1. GaInAsSb in I-4m2, tetragonal: PET-OMAD-S (machine-learned potential) volume of the unit cell 908.6 Å³, number of formula units Z 8, volume per atom 28.39 Å³
2. beta-HfNI: HSE06+D3 unit-cell volume (hexagonal axes) 355.1 Å³, number of atoms in the cell 18
3. lead hafnium tin oxide Pb₂HfSnO₆ in C2/m, monoclinic: SevenNet-0+D3(BJ) (machine-learned potential) conventional cell volume (Z = 2) 276.1 Å³
4. V₅Ru₆Ga intermetallic in Cmmm, orthorhombic: r2SCAN unit-cell volume 321.1 Å³, number of formula units Z 2
5. SnAlScPbO₆ in R3, rhombohedral: SevenNet-0 (machine-learned potential) unit cell volume (hexagonal axes, 30 atoms) 371.1 Å³
6. HgPAs in R3m, rhombohedral: PBEsol unit cell volume (hexagonal axes) 214.7 Å³, number of atoms in the cell 9
7. Ca2Pt3Zn in R-3m: r2SCAN cell volume V (hexagonal axes) 330.4 Å³, number of atoms in the cell 18
8. Zr₄SiC₂Sb in P-6m2, hexagonal: MACE-MPA-0 (machine-learned potential) cell volume V (Z = 1) 136.3 Å³, volume per atom 17.04 Å³
9. titanium ruthenium oxide TiRuO₃ in R-3, rhombohedral: r2SCAN cell volume (hexagonal axes, 30 atoms) 311.6 Å³
10. barium strontium sulfide BaSrS₃ in I4₁md, tetragonal: r2SCAN cell volume 553.6 Å³, number of atoms in the cell 20
11. BaCa3Sn8 in R32: r2SCAN volume of the conventional unit cell (hexagonal axes) 1205 Å³, number of atoms in the cell 36
12. chalcopyrite SnBeP₂: HSE06+D3 cell volume 303.0 Å³, number of formula units Z 4
13. LuHCl in R-3m: optPBE-vdW cell volume V (hexagonal axes, 18 atoms) 315.2 Å³
14. ScAuH2F2 in R3m: MACE-MPA-0+D3(BJ) (machine-learned potential) (remark: doubtful: it relaxed to a cell whose proportions differ from the given one's by over 8%) volume of the conventional unit cell (hexagonal axes) 279.8 Å³, number of atoms in the cell 18
15. RhPd intermetallic in P-6m2, hexagonal: PBE unit-cell volume 29.50 Å³, number of formula units Z 1
16. Ta₄Mo₃ intermetallic in C2/m, monoclinic: EAM (force field) cell volume (Z = 2) 236.7 Å³